Calculated properties

Al2As4MgSn in I-42m, No. 121 / DFT (PBEsol) / bulk modulus: 61 GPa
Au4Nb in I4/m, No. 87 / r2SCAN meta-GGA / lattice constant a: 6.409 Å / lattice constant c: 4.237 Å / density: 16.81 g/cm³ / mean distance to the nearest neighbour: 2.844 Å / shortest distance from Au to its first shell of neighbours: 2.843 Å / longest distance from Au to its first shell of neighbours: 2.970 Å
CrRhP in Pnma / r2SCAN meta-GGA / bulk modulus: 181 GPa
As2Se2Cl in P-1 / r2SCAN+rVV10 / mean Bader basin volume (As): 24.3 Å³ / mean Bader basin volume (Se): 31.5 Å³ / mean Bader basin volume (Cl): 33.6 Å³
NiTi4Zn in P4/mmm, No. 123 / r2SCAN meta-GGA / electron phonon coupling lambda: 0.44 / three lowest branches share of lambda: 40 % / superconducting temperature: 0.58 K / superconducting temperature anisotropic: 0.66 K / superconducting temperature by McMillan's formula: 0.68 K / superconducting temperature by Allen and Dynes formula: 0.69 K
F4O2Zn2 in C2/m, No. 12 / r2SCAN+rVV10 / energy above hull: 92 meV/atom / cohesive energy: 3.47 eV/atom / density: 3.28 g/cm³
BaS5Sr4 in Immm, No. 71 / HSE06 hybrid DFT / theoretical least direct gap: 3.47 eV / theoretical band gap with spin-orbit coupling: 3.29 eV
CuP2Rb5 in R-3m, No. 166 / r2SCAN+rVV10 / electron density of states mass: 0.26 m_e / effective density of conduction states at 300 K: 3.3e+18 per cm³ / distance to the next conduction band: 1.16 eV / hole mass: 1.7 m_e / hole density of states mass: 3.7 m_e / effective density of valence states at 300 K: 1.8e+20 per cm³
Mg4Cu2In3 in C2/m / r2SCAN meta-GGA / theoretical band gap: 0.00 eV
chalcopyrite silver aluminum disulfide, hole-type charge carriers / r2SCAN + spin-orbit coupling / highest power factor over relaxation time (300 K): 30 ×10¹⁰ W/(m K² s) / highest power factor over relaxation time (600 K): 37 ×10¹⁰ W/(m K² s) / highest power factor over relaxation time (900 K): 36 ×10¹⁰ W/(m K² s)
Al2AsSb in P-4m2, No. 115, at 600 K / r2SCAN+rVV10 / cubic forces at classical thermal displacements percent of harmonic: 24 / four phonon percent of heat carrying phonons scattering: 29 / tunnelling percent of conductivity: 0.00
SbSe in P-3m1, No. 164 / sX-LDA / theoretical band gap: 0.00 eV
Cr2IO4P in P21/c, No. 14 / r2SCAN+U / elastic constant (C11): 173 GPa / elastic constant (C12): 56.5 GPa / elastic constant (C13): 50.5 GPa / elastic constant (C22): 134 GPa / elastic constant (C23): 42.0 GPa / elastic constant (C33): 229 GPa
F6HoNaRb2 in I4/m, No. 87, Va_Rb / r2SCAN with HSE06 band edges (remark: further charges may be stable) / unpaired electrons (charge 0): 1 / unpaired electrons (charge -1): 0.00
Pd3B in Pnma, Ag substituting for Pd (14-fold site), 4.17% Ag / DFT (PBEsol) / density of states within about 0.4 eV of the Fermi level: 0.378 states/eV per atom
Ba2CdO3 in Immm, No. 71 / TASK / theoretical band gap: 1.74 eV
Ruddlesden-Popper Ca3O7Ti2, Ni_Ti / r2SCAN with HSE06 band edges / emission width at 300 K (electron capture at charge 0): 0.69 eV
Al3C3Sc in P63/mmc, No. 194, Al_Sc, in the growth that favours it most / r2SCAN with HSE06 band edges / formation energy with Fermi level at valence band top (charge 0): 0.86 eV
Hf3Mn2Pt in P4/mmm, No. 123 / r2SCAN meta-GGA / reflectance (450 nm): 52 % / reflectance (550 nm): 53 % / reflectance (633 nm): 54 % / reflectance (650 nm): 55 %
amorphous 49.3PbO-50.7SiO2 (mol%) / r2SCAN+rVV10 (remark: a learned potential made the glass) / harmonic heat capacity (100 K): 0.160 J/(g K) / harmonic heat capacity (150 K): 0.213 J/(g K) / harmonic heat capacity (200 K): 0.255 J/(g K) / harmonic heat capacity (250 K): 0.288 J/(g K) / harmonic heat capacity (300 K): 0.314 J/(g K) / harmonic heat capacity (400 K): 0.353 J/(g K)
C14H9Cl2NO in P21 / r2SCAN+rVV10 / electrons per atom (filled shells, C 2p): 2.7 / band centre from the valence band top (filled shells, C 2p): -4.90 eV / electrons per atom (filled shells, H 1s): 0.7 / band centre from the valence band top (filled shells, H 1s): -5.70 eV / electrons per atom (filled shells, O 2p): 4.6 / band centre from the valence band top (filled shells, O 2p): -3.28 eV
B11 AgZr in P4/nmm, No. 129, (101) face, outermost layer Zr, subsurface Ag / r2SCAN meta-GGA / tensile surface stress averaged over directions: 1.9 N/m
Na3SbO4 (sodium orthoantimonate) in P2/c, No. 13 / r2SCAN+rVV10 / hole self-trapping energy: 1.00 eV / depth of the self-trapped hole's level: 2.33 eV
Sr(BH4)2 (strontium borohydride) in Pbcn, No. 60, free carriers (electrons) / HSE06 + spin-orbit coupling / highest power factor over relaxation time (300 K): 9.6 ×10¹⁰ W/(m K² s) / highest power factor over relaxation time (600 K): 24 ×10¹⁰ W/(m K² s) / highest power factor over relaxation time (900 K): 32 ×10¹⁰ W/(m K² s)
Cs2O8PbS2 in R-3m, No. 166 / r2SCAN meta-GGA / nearest neighbours (S–O): 1.47 Å / nearest neighbours (Pb–O): 2.66 Å / nearest neighbours (Cs–O): 2.91 Å
C12H14N2O8S2 in P21/c, No. 14 / r2SCAN+rVV10 / mean Bader charge (C): 0.22 e / mean Bader charge (H): 0.13 e / mean Bader charge (O): -1.21 e / mean Bader charge (N): -1.33 e / mean Bader charge (S): 3.95 e
O6RhSr3 in C2/m, No. 12 / r2SCAN meta-GGA / elastic constant (C46): -17.8 GPa
phenakite-type lithium tetrafluoroberyllate / r2SCAN meta-GGA / rms displacement along one axis at 0 K (Li): 0.083 Å / rms displacement along one axis at 0 K (Be): 0.064 Å / rms displacement along one axis at 0 K (F): 0.067 Å
amorphous (Bi2O3)0.46(PbO)0.35(ZnO)0.19 / r2SCAN+rVV10 (remark: a learned potential made the glass; the cells have voids) / Cahill-Pohl minimum thermal conductivity at 300 K: 0.37 W/(m K) / Cahill-Pohl minimum thermal conductivity at high temperature: 0.38 W/(m K) / longitudinal speed of sound: 2.33 km/s / transverse speed of sound: 1.26 km/s
BaCaO8Tc2 in P-3m1, No. 164 / HSE06 hybrid DFT / sizes of the largest moments within atomic spheres (Tc): 0.42 μB
LiH in Fm-3m, Cr on Li's site / r2SCAN with HSE06 band edges / zero phonon line (hole capture at charge +1): 2.32 eV / relaxation energy (hole capture at charge +1): 0.72 eV / mean phonon energy (hole capture at charge +1): 127 meV / lower bound on the Huang Rhys factor (hole capture at charge +1): 5.6 / classical barrier to nonradiative capture (hole capture at charge +1): 0.90 eV / emission peak if radiative (hole capture at charge +1): 1.60 eV
BaO8V3 in P21/m, No. 11, neutral Va_Ba, Ba-rich / r2SCAN+U / change of net moment: 0.0 μB